| Crystal | Symmetry | Functional | Result |
|---|---|---|---|
| calcite-type NiCO₃ | - | r²SCAN+U | separation of the two highest valence bands in the VBM spin channel 0.15 eV |
| Cs2LiMoCl6 | R-3m | r²SCAN+U+rVV10 | separation of the two highest valence bands in the VBM spin channel 0.00 eV |
| BaNiRuO₆ | C2, No. 5 | r²SCAN+U | separation of the two highest valence bands in the VBM spin channel 0.01 eV |
| Gd₄N₂S₃ | C2/m, No. 12 | r2SCAN | separation of the two highest valence bands in the VBM spin channel 0.64 eV |
| TlWBr₃Cl₃ | Cm, No. 8 | r²SCAN+U+rVV10 | separation of the two highest valence bands in the VBM spin channel 0.47 eV |
| Ba2YFeO6 | Fm-3m | r²SCAN+U | separation of the two highest valence bands in the VBM spin channel 0.00 eV |
| Tl3Tm3PaS8 | R-3m | r²SCAN+rVV10 | separation of the two highest valence bands in the VBM spin channel 1.23 eV |
| KMgPuCl₆ | P-31c, No. 163 | r²SCAN+rVV10 | separation of the two highest valence bands in the VBM spin channel 0.00 eV; energy separation between the spin-up and spin-down valence-band maxima 2.53 eV |
| SrCoRuO6 | P312 | r²SCAN+U | separation of the two highest valence bands in the VBM spin channel 0.11 eV |
| GdCdSbO | P4/nmm | r2SCAN | separation of the two highest valence bands in the VBM spin channel 0.00 eV |
| K₂MnSnCl₆ | P-1, No. 2 | r²SCAN+U+rVV10 | separation of the two highest valence bands in the VBM spin channel 0.32 eV |
| Cs₃Te₂OF₁₀ | I4/mmm, No. 139 | r2SCAN | separation of the two highest valence bands in the VBM spin channel 1.13 eV |